First-principles data

| Formula | Symmetry | Theory | Remark | Maximum polar-mode LO frequency ωLO [1/cm] |
|---|---|---|---|---|
| CaLaGaO4 | Pnma | r2SCAN meta-GGA | - | 709 |
| GaAlTe2 | P-6m2 | r²SCAN and r²SCAN+rVV10 | - | 285 |
| Zr3PrF15 | No. 160 | r2SCAN meta-GGA | - | 664 |
| TaO2 (tantalum dioxide) | No. 88 | r2SCAN meta-GGA | - | 755 |
| Fe5O4F8 | No. 65 | r²SCAN+U and HSE06 | - | 749 |
| BaSi2O5 (barium disilicate) | No. 62 | r2SCAN meta-GGA | - | 1137 |
| CaSr2Se3 | No. 164 | r²SCAN and r²SCAN+rVV10 | - | 250 |
| Nb2O3 | R-3 | r2SCAN meta-GGA | - | 723 |
| ZrMnO4 | No. 13 | r²SCAN+U and HSE06 | - | 780 |
| HgC4N3H5Cl2 | P21/m | r²SCAN and r²SCAN+rVV10 | - | 3533 |
| LaF3 (lanthanum fluoride) | No. 185 | r2SCAN meta-GGA | has imaginary modes | 453 |
| chalcopyrite magnesium germanium phosphide | - | r2SCAN meta-GGA | - | 419 |